{"formula": "Y2GeMoO8", "sg": "I-4", "xc": "DFT (r2SCAN)", "number of 4d electrons per yttrium atom in filled states": 1.1, "occupied Y 4d band center relative to the valence band maximum [eV]": -2.99, "number of 4s electrons per germanium atom in filled states": 0.6, "occupied Ge 4s band center relative to the valence band maximum [eV]": -6.26, "number of 4p electrons per germanium atom in filled states": 0.9, "occupied Ge 4p band center relative to the valence band maximum [eV]": -3.35}
{"formula": "orthorhombic RhCaSr₃", "sg": "C222₁", "xc": "r²SCAN+rVV10", "number of 4d electrons per rhodium atom in filled states": 9.2, "Rh 4d-band center vs. EF (occupied states) [eV]": -1.75}
{"formula": "hexagonal SnLa₃N", "sg": "P6₃/mmc", "xc": "r²SCAN+rVV10", "number of 5d electrons per lanthanum atom in filled states": 1.9, "La 5d-band center vs. EF (occupied states) [eV]": -2.04, "number of 4f electrons per lanthanum atom in filled states": 0.2, "La 4f-band center vs. EF (occupied states) [eV]": -1.96, "number of 5s electrons per tin atom in filled states": 1.4, "Sn 5s-band center vs. EF (occupied states) [eV]": -7.08}
{"formula": "hexagonal CrTaB₄", "sg": "P6/mmm", "xc": "DFT (r2SCAN)", "number of 5d electrons per tantalum atom in filled states": 3.9, "Ta 5d-band center vs. EF (occupied states) [eV]": -4.71, "number of 3d electrons per chromium atom in filled states": 5.0, "Cr 3d-band center vs. EF (occupied states) [eV]": -2.56, "number of 2p electrons per boron atom in filled states": 2.6, "B 2p-band center vs. EF (occupied states) [eV]": -6.07}
{"formula": "tetragonal Ti₆C₂O", "sg": "P4₂/mnm", "xc": "DFT (r2SCAN)", "number of 3d electrons per titanium atom in filled states": 2.8, "Ti 3d-band center vs. EF (occupied states) [eV]": -1.84, "number of 2p electrons per carbon atom in filled states": 3.4, "C 2p-band center vs. EF (occupied states) [eV]": -3.63, "number of 2p electrons per oxygen atom in filled states": 4.9, "O 2p-band center vs. EF (occupied states) [eV]": -7.50}
{"formula": "monoclinic ReRbCsS₄", "sg": "P2₁/m", "xc": "r²SCAN+rVV10", "number of 3p electrons per sulfur atom in filled states": 4.6, "S 3p-band center vs. EF (occupied states) [eV]": -3.52}
{"formula": "hexagonal In₂IrLa₆", "sg": "P6̄2m", "xc": "DFT (r2SCAN)", "number of 5d electrons per lanthanum atom in filled states": 2.2, "La 5d-band center vs. EF (occupied states) [eV]": -1.39, "number of 4f electrons per lanthanum atom in filled states": 0.1, "La 4f-band center vs. EF (occupied states) [eV]": -1.24, "number of 5d electrons per iridium atom in filled states": 7.9, "Ir 5d-band center vs. EF (occupied states) [eV]": -2.70}
{"formula": "monoclinic EuSr₂TeO₆", "sg": "P2₁/c", "xc": "DFT (r2SCAN)", "number of 5p electrons per tellurium atom in filled states": 1.3, "Te 5p-band center vs. EF (occupied states) [eV]": -8.34, "number of 2p electrons per oxygen atom in filled states": 5.0, "O 2p-band center vs. EF (occupied states) [eV]": -5.37}
{"formula": "Ra5SrSe6", "sg": "C2/m", "xc": "r²SCAN+rVV10", "number of 4p electrons per selenium atom in filled states": 5.5, "occupied Se 4p band center relative to the valence band maximum [eV]": -0.75}
{"formula": "tetragonal In₃PtLa", "sg": "I4mm", "xc": "DFT (r2SCAN)", "number of 5s electrons per indium atom in filled states": 1.1, "In 5s-band center vs. EF (occupied states) [eV]": -5.80, "number of 5p electrons per indium atom in filled states": 2.1, "In 5p-band center vs. EF (occupied states) [eV]": -3.02}
{"formula": "hexagonal Ga₇Ir₅Y₆", "sg": "P6₃/mcm", "xc": "DFT (r2SCAN)", "number of 4d electrons per yttrium atom in filled states": 2.1, "Y 4d-band center vs. EF (occupied states) [eV]": -2.47, "number of 5d electrons per iridium atom in filled states": 8.0, "Ir 5d-band center vs. EF (occupied states) [eV]": -2.73, "number of 4s electrons per gallium atom in filled states": 1.0, "Ga 4s-band center vs. EF (occupied states) [eV]": -6.99}
{"formula": "hexagonal RuZrC", "sg": "P6̄2m", "xc": "DFT (r2SCAN)", "number of 4d electrons per zirconium atom in filled states": 2.9, "Zr 4d-band center vs. EF (occupied states) [eV]": -3.62, "number of 4d electrons per ruthenium atom in filled states": 7.1, "Ru 4d-band center vs. EF (occupied states) [eV]": -3.38, "number of 2p electrons per carbon atom in filled states": 3.3, "C 2p-band center vs. EF (occupied states) [eV]": -4.37}
{"formula": "Sr3PtIn3Ge2", "sg": "P-62m", "xc": "DFT (r2SCAN)", "number of 5d electrons per platinum atom in filled states": 9.1, "Pt 5d-band center vs. EF (occupied states) [eV]": -2.84, "number of 5s electrons per indium atom in filled states": 1.3, "In 5s-band center vs. EF (occupied states) [eV]": -5.48, "number of 5p electrons per indium atom in filled states": 2.3, "In 5p-band center vs. EF (occupied states) [eV]": -2.66}
{"formula": "orthorhombic AuSrBaGe₂Si", "sg": "Fmmm", "xc": "DFT (r2SCAN)", "number of 4p electrons per germanium atom in filled states": 3.4, "Ge 4p-band center vs. EF (occupied states) [eV]": -2.73, "number of 3p electrons per silicon atom in filled states": 3.3, "Si 3p-band center vs. EF (occupied states) [eV]": -3.02}
{"formula": "tetragonal Mg₃CaBa₂", "sg": "P4/mmm", "xc": "DFT (r2SCAN)", "number of 5p electrons per barium atom in filled states": 6.0, "Ba 5p-band center vs. EF (occupied states) [eV]": -14.19}
{"formula": "hexagonal ZnIrTa", "sg": "P6̄2m", "xc": "DFT (r2SCAN)", "number of 5d electrons per tantalum atom in filled states": 4.2, "Ta 5d-band center vs. EF (occupied states) [eV]": -2.64, "number of 5d electrons per iridium atom in filled states": 8.1, "Ir 5d-band center vs. EF (occupied states) [eV]": -3.21, "number of 3d electrons per zinc atom in filled states": 9.9, "Zn 3d-band center vs. EF (occupied states) [eV]": -7.26}
{"formula": "V6O7F5", "sg": "P1", "xc": "r²SCAN+U", "number of 3d electrons per vanadium atom in filled states": 3.0, "occupied V 3d band center relative to the valence band maximum [eV]": -2.87, "number of 2p electrons per oxygen atom in filled states": 4.9, "occupied O 2p band center relative to the valence band maximum [eV]": -4.45, "number of 2p electrons per fluorine atom in filled states": 5.6, "occupied F 2p band center relative to the valence band maximum [eV]": -6.90}
{"formula": "monoclinic Mn₂Te₃", "sg": "P2₁/m", "xc": "DFT (r2SCAN)", "number of 3d electrons per manganese atom in filled states": 5.4, "Mn 3d-band center vs. EF (occupied states) [eV]": -3.71, "number of 5s electrons per tellurium atom in filled states": 1.9, "Te 5s-band center vs. EF (occupied states) [eV]": -11.40, "number of 5p electrons per tellurium atom in filled states": 4.6, "Te 5p-band center vs. EF (occupied states) [eV]": -2.96}
{"formula": "tetragonal Rh₂PuSi₂", "sg": "I4/mmm", "xc": "DFT (r2SCAN)", "number of 3p electrons per silicon atom in filled states": 2.6, "Si 3p-band center vs. EF (occupied states) [eV]": -3.77}
{"formula": "monoclinic Cm(HF)(BF₄)₂F", "sg": "P2₁/m", "xc": "DFT (r2SCAN)", "Cm 6d electron count per atom (filled states)": 0.9, "center of gravity of occupied Cm 6d states relative to the valence band edge Ev [eV]": -4.37, "Cm 5f electron count per atom (filled states)": 7.1, "center of gravity of occupied Cm 5f states relative to the valence band edge Ev [eV]": -0.17, "number of 2p electrons per boron atom in filled states": 0.8, "occupied B 2p band center relative to the valence band maximum [eV]": -6.15}
{"formula": "CePdTl", "sg": "P-62m", "xc": "DFT (r2SCAN)", "number of 6s electrons per thallium atom in filled states": 1.3, "Tl 6s-band center vs. EF (occupied states) [eV]": -6.77, "number of 6p electrons per thallium atom in filled states": 2.0, "Tl 6p-band center vs. EF (occupied states) [eV]": -1.98}
{"formula": "orthorhombic Ba₃Sb₂O", "sg": "Cmcm", "xc": "r²SCAN+rVV10", "number of 2p electrons per oxygen atom in filled states": 5.3, "occupied O 2p band center relative to the valence band maximum [eV]": -3.26}
{"formula": "tetragonal AgPd₅La₂", "sg": "I4/mmm", "xc": "DFT (r2SCAN)", "number of 4d electrons per silver atom in filled states": 9.7, "Ag 4d-band center vs. EF (occupied states) [eV]": -5.53}
{"formula": "hexagonal Sn₂ZnHf₆", "sg": "P6̄2m", "xc": "DFT (r2SCAN)", "number of 5p electrons per tin atom in filled states": 3.1, "Sn 5p-band center vs. EF (occupied states) [eV]": -2.79}